Al(OH)2Br·2H2O (C2/c, no. 15) by r²SCAN+rVV10 -> lateral contraction ratio ν 0.33, density 2.28 g/cm3, Ranganathan–Ostoja-Starzewski anisotropy index 6.6